compound & symmetry & method & result \\
\hline
WIrCo$_2$ & Cmcm & MACE-MPA-0 (machine-learned potential) & unit-cell volume 203.5 Å³; number of formula units Z 4 \\
RuOs2Ir & Amm2 & r2SCAN & unit-cell volume (24 atoms) 334.1 Å³ \\
chalcopyrite MgSiAs2 & I-42d & HSE06 & unit-cell volume (16 atoms) 374.9 Å³; volume per atom 23.43 Å³ \\
Sm$_5$Ni$_3$C & P2$_1$/m & r2SCAN & unit-cell volume (18 atoms) 402.1 Å³ \\